Calculated properties

With r2SCAN+rVV10, we obtain for In4N2O11 [C2/c, monoclinic] a total magnetic moment of 0.00 μB/formula unit.
Calculations on Sr2La2CoW2O12 [R-3m] with SOGGA yield a magnetic moment of 3.00 μB/formula unit.
With r2SCAN, we obtain for BaMg2RhH8 [Pmmm] a magnetic moment per formula unit of 0.00 μB.
Calculations on Rb2BiNbO6 [Fm-3m] with HSE06 yield a total magnetic moment of 0.00 μB per formula unit.
Calculations on Na2PPt8 [Amm2, orthorhombic] with r2SCAN yield a magnetic moment per formula unit of 0.00 μB.
Calculations on TaCo [Pm-3m] with r2SCAN (remark: not the ground state) yield a total magnetic moment of 1.84 μB per formula unit.
With r2SCAN, we obtain for FeNi3B2 [Fmm2] a total spin moment of 3.04 μB/formula unit.
With r2SCAN, we obtain for Hf7AsO16 [P1] a total spin moment of 0.00 μB/formula unit.
Calculations on CuIn2Y [I4/mmm, tetragonal] with PBEsol yield a total magnetic moment of 0.00 μB/formula unit.
With r2SCAN, we obtain for AlO5ScSi [P-1, triclinic] a net magnetic moment of 0.00 μB per formula unit.
Calculations on Ti2VMoTe5 [C2/m] with r2SCAN+rVV10 yield a total magnetic moment per formula unit of 0.00 μB.
Calculations on CoPd [P-6m2, hexagonal] with PBE yield a magnetic moment per formula unit of 2.26 μB.